First-principles data

At the r2SCAN level, MgZr2Ga9 (P4/mmm) shows an E above hull of 71 meV per atom, a cohesive energy of 3.54 eV atom⁻¹, an electronic DOS g(EF) of 0.41 per eV per atom, an unenhanced Sommerfeld coefficient γ of 11.5 mJ/(mol K²) and a crystal density of 6.70 g/cm3.
At the r²SCAN+U+rVV10 level, LiV2Br8 (C2/m) shows an E above hull of 108 meV per atom, an electronic DOS g(EF) of 0.29 per eV per atom, an unenhanced Sommerfeld coefficient γ of 7.6 mJ/(mol K²) and a crystal density of 3.67 g/cm3.
According to r²SCAN+U, triclinic Ti7W6O30 (P1, #1) has an E above hull of 68 meV per atom, an electronic DOS g(EF) of 0.011 per eV per atom, an unenhanced Sommerfeld coefficient γ of 1.3 mJ/(mol K²), a crystal density of 6.03 g/cm3 and a DOS at the Fermi level (SOC included) of 0.012 per eV per atom.
At the r2SCAN level, orthorhombic UPu2S6 (Immm, #71) shows an E above hull of 9 meV per atom, a cohesive energy of 5.13 eV atom⁻¹, an electronic DOS g(EF) of 0.36 per eV per atom, an unenhanced Sommerfeld coefficient γ of 7.65 mJ/(mol K²), a crystal density of 7.47 g/cm3 and a formation energy with SOC of -1.835 eV atom⁻¹.
According to r2SCAN, hexagonal CaYCuAs2 (P63mc, #186) has an E above hull of 25 meV per atom, a cohesive energy of 4.44 eV atom⁻¹, an electronic DOS g(EF) of 0.02 per eV per atom, an unenhanced Sommerfeld coefficient γ of 0.25 mJ/(mol K²) and a crystal density of 5.19 g/cm3.
According to r2SCAN, MnSbS2 (P2/c) has an E above hull of 139 meV per atom, a cohesive energy of 3.47 eV atom⁻¹, an electronic DOS g(EF) of 0.26 per eV per atom, an unenhanced Sommerfeld coefficient γ of 2.44 mJ/(mol K²), a crystal density of 4.77 g/cm3 and a formation energy with SOC of -0.547 eV atom⁻¹.
According to r2SCAN, tetragonal TiPd4Zn3 (I4/mmm, #139) has an E above hull of 7 meV per atom, a cohesive energy of 3.80 eV atom⁻¹, an electronic DOS g(EF) of 0.27 per eV per atom, an unenhanced Sommerfeld coefficient γ of 5.12 mJ/(mol K²) and a crystal density of 9.74 g/cm3.
At the r2SCAN level, monoclinic Ag5Zn4Ga2 (C2/m, #12) shows an E above hull of 57 meV per atom, a cohesive energy of 2.34 eV atom⁻¹, an electronic DOS g(EF) of 0.24 per eV per atom, an unenhanced Sommerfeld coefficient γ of 6.4 mJ/(mol K²) and a crystal density of 8.92 g/cm3.
According to r2SCAN, orthorhombic W5Rh6Pt (Immm, #71) has an E above hull of 66 meV per atom, a cohesive energy of 6.69 eV atom⁻¹, an electronic DOS g(EF) of 0.54 per eV per atom, an unenhanced Sommerfeld coefficient γ of 15.2 mJ/(mol K²), a crystal density of 16.42 g/cm3 and a formation energy with SOC of -0.164 eV atom⁻¹.
At the r²SCAN+rVV10 level, ThTcBr (R-3m) shows an E above hull of 0.0 meV per atom, a cohesive energy of 5.78 eV atom⁻¹, an electronic DOS g(EF) of 0.62 per eV per atom, an unenhanced Sommerfeld coefficient γ of 4.38 mJ/(mol K²), a crystal density of 8.18 g/cm3 and a formation energy with SOC of -0.954 eV atom⁻¹.
According to r2SCAN, monoclinic Ba2Ni2Ga (C2/c, #15) has an E above hull of 121 meV per atom, a cohesive energy of 3.37 eV atom⁻¹, an electronic DOS g(EF) of 0.48 per eV per atom, an unenhanced Sommerfeld coefficient γ of 5.65 mJ/(mol K²) and a crystal density of 6.05 g/cm3.
At the r2SCAN level, tetragonal Ni2AlSi (P4/mmm, #123) shows an E above hull of 49 meV per atom, a cohesive energy of 4.93 eV atom⁻¹, an electronic DOS g(EF) of 0.23 per eV per atom, an unenhanced Sommerfeld coefficient γ of 2.16 mJ/(mol K²) and a crystal density of 6.35 g/cm3.
At the r2SCAN level, tetragonal La2NiPt3Ge4 (P-4m2, #115) shows an E above hull of 9 meV per atom, a cohesive energy of 5.46 eV atom⁻¹, an electronic DOS g(EF) of 0.58 per eV per atom, an unenhanced Sommerfeld coefficient γ of 13.6 mJ/(mol K²), a crystal density of 10.59 g/cm3 and a formation energy with SOC of -0.941 eV atom⁻¹.
According to r2SCAN, tetragonal ScCoGe (P4/nmm, #129) has an E above hull of 39 meV per atom, a cohesive energy of 4.86 eV atom⁻¹, an electronic DOS g(EF) of 0.35 per eV per atom, an unenhanced Sommerfeld coefficient γ of 2.46 mJ/(mol K²) and a crystal density of 6.12 g/cm3.
At the r2SCAN level, MgPt5P (P4/mmm) shows an E above hull of 0.0 meV per atom, a cohesive energy of 5.43 eV atom⁻¹, an electronic DOS g(EF) of 0.39 per eV per atom, an unenhanced Sommerfeld coefficient γ of 6.37 mJ/(mol K²), a crystal density of 16.09 g/cm3 and a formation energy with SOC of -0.603 eV atom⁻¹.
At the r²SCAN+rVV10 level, monoclinic KCr5Te6Se2 (C2/m, #12) shows an E above hull of 30 meV per atom, a cohesive energy of 3.50 eV atom⁻¹, an electronic DOS g(EF) of 0.22 per eV per atom, an unenhanced Sommerfeld coefficient γ of 7.1 mJ/(mol K²), a crystal density of 5.67 g/cm3 and a formation energy with SOC of -0.634 eV atom⁻¹.
According to r2SCAN, cubic CaZrAl4 (F-43m, #216) has an E above hull of 94 meV per atom, a cohesive energy of 4.08 eV atom⁻¹, an electronic DOS g(EF) of 0.68 per eV per atom, an unenhanced Sommerfeld coefficient γ of 9.54 mJ/(mol K²) and a crystal density of 3.47 g/cm3.
At the r2SCAN level, monoclinic CePt2In2 (P21/m, #11) shows an E above hull of 0.0 meV per atom, a cohesive energy of 4.94 eV atom⁻¹, an electronic DOS g(EF) of 0.66 per eV per atom, an unenhanced Sommerfeld coefficient γ of 7.80 mJ/(mol K²), a crystal density of 11.95 g/cm3 and a formation energy with SOC of -0.886 eV atom⁻¹.
According to r2SCAN, tetragonal MgRuSi4 (I4/mcm, #140) has an E above hull of 135 meV per atom, a cohesive energy of 4.64 eV atom⁻¹, an electronic DOS g(EF) of 0.13 per eV per atom, an unenhanced Sommerfeld coefficient γ of 1.86 mJ/(mol K²) and a crystal density of 4.24 g/cm3.
According to r2SCAN, tetragonal ZrTiCu2 (P4/mmm, #123) has an E above hull of 56 meV per atom, a cohesive energy of 4.64 eV atom⁻¹, an electronic DOS g(EF) of 0.52 per eV per atom, an unenhanced Sommerfeld coefficient γ of 4.92 mJ/(mol K²) and a crystal density of 6.99 g/cm3.
At the r2SCAN level, tetragonal Sc2Ag3 (I4/mmm, #139) shows an E above hull of 21 meV per atom, a cohesive energy of 3.59 eV atom⁻¹, an electronic DOS g(EF) of 0.62 per eV per atom, an unenhanced Sommerfeld coefficient γ of 7.30 mJ/(mol K²) and a crystal density of 7.17 g/cm3.
According to r²SCAN+rVV10, monoclinic LaC (C2/m, #12) has an E above hull of 7 meV per atom, a cohesive energy of 6.25 eV atom⁻¹, an electronic DOS g(EF) of 0.52 per eV per atom, an unenhanced Sommerfeld coefficient γ of 2.44 mJ/(mol K²) and a crystal density of 5.06 g/cm3.
At the r2SCAN level, Mg5IrAg4 (P4/mmm) shows an E above hull of 2 meV per atom, a cohesive energy of 2.96 eV atom⁻¹, an electronic DOS g(EF) of 0.29 per eV per atom, an unenhanced Sommerfeld coefficient γ of 6.9 mJ/(mol K²), a crystal density of 7.16 g/cm3 and a formation energy with SOC of -0.243 eV atom⁻¹.
At the r2SCAN level, orthorhombic NaCuZrTeSe2 (Cmcm, #63) shows an E above hull of 18 meV per atom, a cohesive energy of 4.12 eV atom⁻¹, an electronic DOS g(EF) of 0.05 per eV per atom, an unenhanced Sommerfeld coefficient γ of 0.66 mJ/(mol K²), a crystal density of 5.28 g/cm3 and a formation energy with SOC of -1.115 eV atom⁻¹.
According to r²SCAN+U, tetragonal Sr2YCu2CrO8 (P4/mmm, #123) has an E above hull of 64 meV per atom, an electronic DOS g(EF) of 0.32 per eV per atom, an unenhanced Sommerfeld coefficient γ of 10.5 mJ/(mol K²) and a crystal density of 5.83 g/cm3.
According to r2SCAN, Hf2Ti (Pnma) has an E above hull of 33 meV per atom, a cohesive energy of 5.78 eV atom⁻¹, an electronic DOS g(EF) of 0.86 per eV per atom, an unenhanced Sommerfeld coefficient γ of 6.09 mJ/(mol K²), a crystal density of 10.81 g/cm3 and a formation energy with SOC of 0.019 eV atom⁻¹.
According to r2SCAN, tetragonal CaLaAg2 (P4/mmm, #123) has an E above hull of 28 meV per atom, a cohesive energy of 3.21 eV atom⁻¹, an electronic DOS g(EF) of 0.83 per eV per atom, an unenhanced Sommerfeld coefficient γ of 7.80 mJ/(mol K²) and a crystal density of 6.23 g/cm3.
At the r2SCAN level, orthorhombic Sr2PbGe2 (Cmmm, #65) shows an E above hull of 0.0 meV per atom, a cohesive energy of 3.47 eV atom⁻¹, an electronic DOS g(EF) of 0.33 per eV per atom, an unenhanced Sommerfeld coefficient γ of 3.90 mJ/(mol K²), a crystal density of 6.03 g/cm3 and a formation energy with SOC of -0.647 eV atom⁻¹.
According to r2SCAN, tetragonal BaAg2GaGe (P4/nmm, #129) has an E above hull of 88 meV per atom, a cohesive energy of 3.21 eV atom⁻¹, an electronic DOS g(EF) of 0.50 per eV per atom, an unenhanced Sommerfeld coefficient γ of 5.85 mJ/(mol K²) and a crystal density of 7.09 g/cm3.
According to r2SCAN, trigonal TcBe8Al3 (P3m1, #156) has an E above hull of 0.0 meV per atom, a cohesive energy of 4.15 eV atom⁻¹, an electronic DOS g(EF) of 0.21 per eV per atom, an unenhanced Sommerfeld coefficient γ of 5.9 mJ/(mol K²) and a crystal density of 3.49 g/cm3.
At the r2SCAN level, monoclinic La6NiAu2N (P21/c, #14) shows an E above hull of 54 meV per atom, a cohesive energy of 4.69 eV atom⁻¹, an electronic DOS g(EF) of 0.79 per eV per atom, an unenhanced Sommerfeld coefficient γ of 18.6 mJ/(mol K²), a crystal density of 7.81 g/cm3 and a formation energy with SOC of -0.720 eV atom⁻¹.
According to r2SCAN, rhombohedral NiAu3As8 (R-3, #148) has an E above hull of 38 meV per atom, a cohesive energy of 3.22 eV atom⁻¹, an electronic DOS g(EF) of 0.42 per eV per atom, an unenhanced Sommerfeld coefficient γ of 11.8 mJ/(mol K²), a crystal density of 9.05 g/cm3 and a formation energy with SOC of -0.079 eV atom⁻¹.